DFT results

gamma-AlTi (space group P4/mmm), partner: sapphire(0001) | r²SCAN+rVV10 | work of adhesion to sapphire(0001) by r2SCAN+rVV10: 1.52 J/m²